Within r²SCAN, TaCoRhPd in #47 is found to have a magnetization M of 0.00 Bohr magnetons per atom.

Within r2SCAN+rVV10, Cs4U(SCN)8 in #85 is found to have a magnetization M of 0.07 Bohr magnetons per atom.

MoMnCo2 in #216 was studied in r²SCAN, where its magnetization M equals 1.63 Bohr magnetons per atom.

Ir(SO4)2 in #12 was studied in r2SCAN+rVV10, where its magnetization M equals 0.00 Bohr magnetons per atom.